First-principles data

| Compound | Space group | Case | Method | Remark | Result |
|---|---|---|---|---|---|
| potassium cerium plutonium selenide K3Ce3PuSe8 | R-3m, #166 | - | r2SCAN+rVV10 | - | Ce magnetic moment 0.83 Bohr magnetons; Pu magnetic moment 4.58 Bohr magnetons |
| CaScAlSiO6 | C2, #5 | - | r2SCAN shifted to the HSE06 gap | - | direct absorption edge (α = 1 μm⁻¹) 6.77 eV; theoretical energy difference ΔE (absorption onset minus band gap) 0.05 eV; direct absorption edge (α = 10 μm⁻¹) 7.32 eV; direct optical absorption coefficient α at λ = 589 nm 0.00 per μm; ideal solar cell efficiency η (thickness L = 0.5 μm, direct absorption) 0.0 % |
| ordered In0.5Al0.5P0.25Sb0.25As0.5 | Pm, #6 | - | mBEEF | - | mean atomic volume 26.3 A^3/atom |
| pre-perovskite lead titanium oxide | - | - | HSE06 hybrid DFT | - | theoretical E_g^dir 3.45 eV |
| ScAgGa6 intermetallic | Cmmm, #65 | - | r2SCAN meta-GGA | - | 4p orbital population per Ga atom (occupied states) 2.0; occupied Ga 4p band center relative to the Fermi level -3.91 eV |
| KNa2Ni2O4 | P21/c | - | r2SCAN+U | - | conduction-band density-of-states effective mass 19 m_e; effective density of states for electrons at T = 300 K 2.1e+21 cm⁻³; separation between the lowest conduction band and the next one of the same spin 0.00 eV; energy of the opposite-spin conduction band minimum above the CBM 0.34 eV; hole mass 5.3 m_e; density of states effective mass of holes 11 m_e |
| CdZn3Sn2O8 | R-3m | - | HISS | - | theoretical direct gap E_g,dir 2.973 eV |
| C7H5NdO7S | P-1, #2 | - | r2SCAN+rVV10 | - | average Bader volume per Nd atom 16.2 Å3; average Bader volume per H atom 4.6 Å3; average Bader volume per C atom 9.7 Å3; average Bader volume per O atom 15.8 Å3; average Bader volume per S atom 5.2 Å3 |
| scheelite-type SrMoO4 | I41/a | interstitial O | r2SCAN with HSE06 band edges | further charges may be stable | zero-phonon line for hole capture in charge state -1 3.22 eV; lattice reorganization energy λ (h⁺ capture, initial q = -1) 2.12 eV; PL peak position for radiative hole capture by the -1 charge state 1.10 eV; emission FWHM at 300 K for hole capture in charge state -1 0.82 eV |
| NbIr | P4/mmm | - | r2SCAN meta-GGA | - | average Bader volume per Nb atom 12.7 Å3; average Bader volume per Ir atom 19.0 Å3 |
| Sb3O7F | Cmmm, #65 | - | r2SCAN meta-GGA | - | 2p orbital population per F atom (occupied states) 5.6; F 2p-band center vs. VBM (occupied states) -4.18 eV |
| ordered Cd0.2Zn0.8S0.8Se0.2 | I-4m2, #119 | - | DFT (PBEsol) | - | wavenumber of the lowest-lying optical phonon at the Brillouin zone centre (negative if imaginary) 51.00 1/cm; average ε_∞ 6.439; zero-frequency electronic refractive index (directional average) 2.538; n_e − n_o 0.006 |
| Y8C3O | R-3m | - | r2SCAN+rVV10 | - | volume-normalised absorption cross-section of a small spherical particle in water over 400–700 nm 21 μm²/μm³; volume-normalised absorption cross-section of a small spherical particle in water over 700–1350 nm 9.7 μm²/μm³ |
| Zr5Pb3O | P63/mcm | - | Ziman's formula (on r2SCAN's electron-phonon coupling, with PBEsol's spin-orbit correction) | - | relative increase in electron-phonon resistivity with temperature at 300 K in r²SCAN (spin-orbit correction included, if any) 0.360 % per K |
| C18H12N2S2 | C2, #5 | - | r2SCAN+rVV10 | - | 3p orbital population per S atom (occupied states) 3.5; S 3p-band center vs. VBM (occupied states) -3.56 eV |
| chromium tantalum carbide Cr2Ta2C3 | C2/m, #12 | under biaxial strain of +2% in the (010) plane | r2SCAN+rVV10 | - | mean density of states in a window of roughly ±0.2 eV centred on E_F 0.454 states/eV per atom; elastic strain energy 15.33 meV/atom; mean in-plane stress σ_∥ (positive = tensile) 11.06 GPa |
| CuAuSn | I4/mmm | - | r2SCAN meta-GGA | - | EFG tensor eigenvalue V_zz for Cu -3.44 ×10²¹ V/m²; EFG asymmetry parameter η at the Cu site 0.61; Cu NQCC (absolute value) 18.3 MHz; highest zero-field quadrupole resonance frequency of the Cu nuclei 9.69 MHz; EFG tensor eigenvalue V_zz for Sn -8.43 ×10²¹ V/m²; EFG asymmetry parameter η at the Sn site 0.00 |
| MgF2(110) [P42/mnm] with an Yb(110) [Fm-3m] overlayer | - | - | r2SCAN+rVV10 | this method failed a lab check: work of separation | separation work 0.742 J/m2 |
| Mg4Zn3 intermetallic | I4/mmm, #139 | - | r2SCAN meta-GGA | - | PDOS(E_F) of zinc 3d orbitals per eV per atom of Zn 0.005 |
| barium scandium fluoride Ba3Sc2F12 | P4/mbm, #127 | - | r2SCAN meta-GGA | - | theoretical density 4.83 g/cm^3; ΔE vs. competing phases -47 meV/atom; cohesive energy 5.73 eV atom⁻¹ |
| C4H18B2P2 | P21/c, #14 | - | r2SCAN+rVV10 | - | hull distance 86 meV/atom; cohesive energy 3.75 eV atom⁻¹; theoretical density 1.05 g/cm^3 |
| K2TaO3F | I4mm | - | r2SCAN meta-GGA | - | EFG tensor eigenvalue V_zz for Ta 15.7 ×10²¹ V/m²; EFG asymmetry parameter η at the Ta site 0.00; Ta NQCC (absolute value) 1202 MHz; highest zero-field quadrupole resonance frequency of the Ta nuclei 258 MHz; EFG tensor eigenvalue V_zz for F 3.92 ×10²¹ V/m²; EFG asymmetry parameter η at the F site 0.00 |
| Au8GeSb2 | C2/m, #12 | - | r2SCAN meta-GGA | - | reflectivity at 450 nm 70 %; reflectivity at 550 nm 75 %; reflectivity at 633 nm 75 %; reflectivity at 650 nm 75 % |
| Co2NiCu intermetallic | P4mm, #99 | - | r2SCAN meta-GGA | - | reflectivity at 450 nm 60 %; reflectivity at 550 nm 62 %; reflectivity at 633 nm 69 %; reflectivity at 650 nm 71 % |